Calculated properties

HSE predicts that Mn3ZnC (Pm-3m) has a unit cell volume of 67.25 Å³ and a number of formula units Z of 1.

r2SCAN+rVV10 gives NbSeS (P6_3mc) a unit cell volume of 125.3 Å³, a number of formula units Z of 2 and a volume per atom of 20.88 Å³.

r²SCAN gives Sr4Ti3O10 (I4/mmm) a unit cell volume (34 atoms) of 429.1 Å³.

HSE gives Cd2MgS2Te (P3m1) a unit cell volume (Z = 1) of 166.2 Å³.

r2SCAN+D3(BJ) predicts that AuGaTe2 (Ibam) has a unit cell volume of 460.3 Å³ and a number of atoms in the cell of 16.

r²SCAN gives orthorhombic GdFeO3 a unit cell volume of 229.4 Å³ and a number of atoms in the cell of 20.

r2SCAN+D4 predicts that monazite-type PbCrO4 has a unit cell volume of 352.1 Å³ and a number of atoms in the cell of 24.

HSE predicts that blue gold (AuIn2) has a unit cell volume of 285.9 Å³ and a number of formula units Z of 4.

HSEsol predicts that BiSn13PTe13 (R3) has a unit cell volume (hexagonal axes) of 2582 Å³ and a number of formula units Z of 3.

SevenNet-0 (machine-learned potential) predicts that Cs2KCdF6 (C2/m) has a unit cell volume of 433.9 Å³ and a number of atoms in the cell of 20.

r2SCAN+U gives Ni2MnO4 (Cmmm) a unit cell volume of 142.5 Å³ and a number of atoms in the cell of 14.

EAM (force field) gives PdPt4Ag3 (Amm2) a unit cell volume of 244.4 Å³ and a number of atoms in the cell of 16.

HSE predicts that ZnAl2SiN4 (I-42m) has a unit cell volume (16 atoms) of 165.0 Å³.

GGA-PBEsol gives ordered Al0.5In0.5N (P-4m2) a unit cell volume of 51.06 Å³, a number of atoms in the cell of 4 and a volume per atom of 12.76 Å³.

CHGNet 0.3.0+D3(BJ) (machine-learned potential) predicts that ordered Mg0.5Zn0.5O (Pmn2_1) has a unit cell volume of 96.12 Å³ and a number of atoms in the cell of 8.

PET-MAD-S 1.6 (machine-learned potential) gives La2SSe2 (C2/m) a unit cell volume (20 atoms) of 662.7 Å³ and a volume per atom of 33.14 Å³.

r²SCAN gives Cs2RbPbF6 (R-3m) a unit cell volume (hexagonal axes, 60 atoms) of 1466 Å³ and a volume per atom of 24.44 Å³.

r²SCAN gives BaIn2Sb4 (Pmn2_1) a unit cell volume (14 atoms) of 537.5 Å³.

r²SCAN predicts that Ca2Pb2TeS3 (I4/mmm) has a unit cell volume of 438.9 Å³ and a number of formula units Z of 2.

r²SCAN gives face-centered cubic Sm a unit cell volume (4 atoms) of 135.5 Å³.

MACE-MPA-0 (machine-learned potential) gives Ru5Ga3 (Cmmm) a unit cell volume of 225.7 Å³ and a number of atoms in the cell of 16.

r²SCAN gives D022 MoNi3 (I4/mmm) a unit cell volume (Z = 2) of 92.44 Å³.

r²SCAN predicts that SrZrO3 (Cmcm) has a unit cell volume of 556.8 Å³ and a number of formula units Z of 8.

PET-MAD-S 1.6 (machine-learned potential) predicts that NaCaLuF6 (P3) has a unit cell volume (9 atoms) of 106.0 Å³ and a volume per atom of 11.78 Å³.

MACE-MPA-0 (machine-learned potential) gives CrRh (P4/mmm) a unit cell volume of 26.56 Å³, a number of atoms in the cell of 2 and a volume per atom of 13.28 Å³.

GGA-PBEsol gives CePtGa2 (Cmcm) a unit cell volume of 295.1 Å³ and a number of formula units Z of 4.

GGA-PBEsol gives Zn4SSe2Te (Cmmm) a unit cell volume of 299.6 Å³ and a number of formula units Z of 2.

r²SCAN predicts that Sr2PbO4 (Pbam) has a unit cell volume of 219.5 Å³ and a number of atoms in the cell of 14.

vdW-DF3-opt2 gives TlIrO3 (R-3) a unit cell volume (hexagonal axes, 30 atoms) of 477.0 Å³.

r²SCAN predicts that fcc Mo has a unit cell volume of 63.62 Å³ and a number of atoms in the cell of 4.

r2SCAN+U gives double perovskite La2NiMnO6 (P2_1/c) a unit cell volume of 233.6 Å³, a number of atoms in the cell of 20 and a volume per atom of 11.68 Å³.

r²SCAN gives Li4AmSb2 (R-3m) a unit cell volume (hexagonal axes) of 467.0 Å³, a number of atoms in the cell of 21 and a volume per atom of 22.24 Å³.